- LaIrGeSi (space group Cmcm): DFT (r2SCAN) unit cell volume (16 atoms) 321.3 Å³
- Ag6SeO6 (space group R-3): DFT (PBEsol) conventional cell volume (hexagonal axes, Z = 3) 522.4 Å³, volume per atom 13.39 Å³
- Ga2AlN3 (space group No. 20): DFT (r2SCAN) volume of the conventional unit cell 265.2 Å³, number of formula units Z 4, volume per atom 11.05 Å³
- In4BP5 (space group R3m): r2SCAN+D3(BJ)-ATM cell volume (hexagonal axes, 30 atoms) 683.7 Å³
- HfZrN2 (space group P63/mmc): DFT (r2SCAN) cell volume 94.64 Å³, number of atoms in the cell 8
- Sr2PoBr2 (space group No. 164): r2SCAN+rVV10 unit cell volume 178.9 Å³, number of atoms in the cell 5, volume per atom 35.77 Å³
- Mg2CdZn2Te5 (space group No. 119): DFT (r2SCAN) unit-cell volume (20 atoms) 638.5 Å³, volume per atom 31.93 Å³
- HfN (space group No. 194): DFT (r2SCAN) conventional cell volume (4 atoms) 47.79 Å³, volume per atom 11.95 Å³
- Sr2SnTiO6 (space group I4/m): DFT (PBE) unit cell volume (20 atoms) 263.0 Å³
- Fe2Pt3Ni4 (space group No. 12): DFT (PBEsol) unit cell volume 221.5 Å³, number of formula units Z 2, volume per atom 12.30 Å³
- NbAs2 (space group No. 12): DFT (r2SCAN) cell volume (12 atoms) 218.6 Å³
- wurtzite GaN (space group P63mc): GFN1-xTB (tight binding) unit cell volume (4 atoms) 51.83 Å³